Simulation summary

crystal & symmetry & functional & remark & result \\
\hline
Ni$_4$CdP$_3$ & Imm2 & DFT (r2SCAN) & - & unit cell volume (Z = 2) 206.4 Å³; volume per atom 12.90 Å³ \\
SrSn$_4$Se$_2$S$_3$ & Immm & DFT (r2SCAN) & - & unit cell volume 529.3 Å³; number of formula units Z 2; volume per atom 26.47 Å³ \\
MgSe$_2$ & Pnnm & PET-OMAD-S (machine-learned potential) & - & unit cell volume (Z = 2) 136.2 Å³; volume per atom 22.70 Å³ \\
YHfF7 & P21 & DFT (r2SCAN) & - & unit cell volume 276.3 Å³; number of atoms in the cell 18; volume per atom 15.35 Å³ \\
YTaBr$_7$Cl & P1 & PET-OMat-S+D3(BJ) (machine-learned potential) & - & unit cell volume 321.4 Å³; number of atoms in the cell 10 \\
FeCo3Ni3 & I4mm & DFT-PBEsol & - & unit cell volume 146.8 Å³; number of formula units Z 2 \\
Pd$_8$Ga$_2$Ge & Immm & PET-OMAD-S (machine-learned potential) & - & unit cell volume (22 atoms) 323.6 Å³ \\
Cd$_4$Te$_3$Se & I-42m & hybrid DFT (HSE06) & - & unit cell volume 540.8 Å³; number of formula units Z 2 \\
niobium diphosphide & C2/m & MS0 & - & unit cell volume (12 atoms) 191.5 Å³; volume per atom 15.96 Å³ \\
Cs5Rb3Te4 & Pm & SCAN+rVV10 & - & unit cell volume 590.5 Å³; number of atoms in the cell 12 \\
Ga7As6N & I-4m2 & DFT (r2SCAN) & - & unit cell volume (28 atoms) 581.6 Å³ \\
Hf$_3$SSe$_5$ & Cm & PET-OMAD-S+D3(BJ) (machine-learned potential) & - & unit cell volume 399.1 Å³; number of formula units Z 2; volume per atom 22.17 Å³ \\
Ba4Nb2O9 & P-6 & DFT (r2SCAN) & - & unit cell volume 781.2 Å³; number of atoms in the cell 45 \\
CdAu$_2$O$_2$ & C2/c & DFT (r2SCAN) & - & unit cell volume 350.0 Å³; number of formula units Z 4 \\
potassium biselenite & P-1 & DFT (LDA) & - & unit cell volume (Z = 2) 154.7 Å³ \\
NiAs-type aluminium arsenide & - & WC & - & unit cell volume (4 atoms) 72.43 Å³ \\
TiAgGa & P63/mmc & rSCAN & - & unit cell volume (6 atoms) 97.48 Å³; volume per atom 16.25 Å³ \\
PtPdGeSi & P2$_1$/m & DFT-PBE & - & unit cell volume (Z = 2) 128.1 Å³ \\
TaRuIrAl & Pmmm & DFT (LDA) & - & unit cell volume (4 atoms) 57.81 Å³; volume per atom 14.45 Å³ \\
CdZn$_4$S$_5$ & R3m & DFT-PBE & - & unit cell volume (hexagonal axes) 630.6 Å³; number of formula units Z 3; volume per atom 21.02 Å³ \\
CuAu-ordered Ga$_2$SbAs & - & PET-OMat-S (machine-learned potential) & - & unit cell volume 107.5 Å³; number of formula units Z 1 \\
Pb$_3$CdTe$_4$ & R-3m & DFT-PBEsol & - & unit cell volume (hexagonal axes) 760.3 Å³; number of formula units Z 3 \\
stannite CZGeSe & I-42m & AM05 & - & unit cell volume (16 atoms) 345.1 Å³ \\
aluminum(III) oxide & Pm & DFT (r2SCAN) & - & unit cell volume 247.5 Å³; number of atoms in the cell 25 \\
Rb$_2$LaAgI$_6$ & P-3m1 & DFT-PBEsol & - & unit cell volume (10 atoms) 421.4 Å³; volume per atom 42.14 Å³ \\
SrCaAuSb & I-4m2 & SOGGA & - & unit cell volume (8 atoms) 216.5 Å³ \\
Rb$_2$Ag$_2$SiGeO$_6$ & C2 & DFT (r2SCAN) & - & unit cell volume 386.6 Å³; number of formula units Z 2 \\
Ru$_2$PdPt$_6$Pb & I4/mmm & DFT (r2SCAN) & - & unit cell volume 624.8 Å³; number of formula units Z 4 \\
chromic chloride & Pm-3m & DFT-PBEsol & not the ground state & unit cell volume 100.6 Å³; number of atoms in the cell 4 \\
FrCs$_3$Br$_4$ & Cmmm & B1WC & - & unit cell volume (16 atoms) 763.4 Å³ \\
W$_3$MoSe$_4$Te$_4$ & P3m1 & rev-vdW-DF2 & - & unit cell volume 276.3 Å³; number of atoms in the cell 12; volume per atom 23.03 Å³ \\
Zr$_2$CdAu & P2$_1$/m & DFT-PBEsol & - & unit cell volume (Z = 4) 323.4 Å³ \\